DFT results

Q: What does GGA-PBEsol give for B1 yttrium monoarsenide ((001) in-plane biaxial strain of -1.5%) (remark: doubtful)?
A: The unscreened plasma energy in the basal plane is 2.674 eV.

Q: What does GGA-PBEsol give for cobalt monotelluride (CoTe) [P63/mmc, hexagonal] (remark: doubtful)?
A: The unscreened plasma energy in the basal plane is 4.769 eV.